| compound | symmetry | method | remark | result |
|---|---|---|---|---|
| SnCo2Sc3 | P4/mmm | LDA | - | net magnetic moment 0.00 μB/formula unit |
| YCF7 | P2_1 | r²SCAN+rVV10 | - | total magnetic moment 0.00 μB per formula unit |
| NaLiCa2Lu2Si2O8F4 | I41/acd | PBE0 | - | total magnetic moment per formula unit 0.00 μB |
| Hf5N4 | R-3m | r²SCAN | - | total magnetic moment per formula unit 0.00 μ_B |
| VFe2O5 | C2/c | r²SCAN+U | - | net moment per formula unit 0.00 μB |
| GdNi2Ge | P63/mmc | PBE+U | another spin order may be lower | net moment per formula unit 7.30 μB |
| WLi3O3F3 | C2/m | r²SCAN+rVV10 | - | total magnetic moment per formula unit 0.00 μB |
| Sc2CuAgTe4 | R3m | HSE06 | - | total magnetic moment 0.00 μB per formula unit |
| rutile nickelous fluoride | - | r²SCAN+D4 | in its own antiferromagnetic order | M_tot 0.00 μB per formula unit |
| AlInSe3 | Cmc2_1 | rev-vdW-DF2 | - | total magnetic moment per formula unit 0.00 μ_B |
| Ag2WO4 | Pmn21 | r²SCAN | - | magnetic moment 0.00 μB/formula unit |
| ZnGeC | P2_1/c | r²SCAN | - | magnetic moment 0.00 μB per formula unit |
| Mn3V2O8 | C2/m | r²SCAN | - | magnetic moment per formula unit 15.00 μB |
| Rb2ReI2Br4 | I4/m | r²SCAN+rVV10 | - | magnetic moment 0.00 μB per formula unit |
| Al5Fe4Nb | Cmmm | r²SCAN | - | M_tot 0.00 μB per formula unit |
| SnMnAgTlBr6 | R3 | MS2 | another spin order may be lower | total spin moment 5.0 μB per formula unit |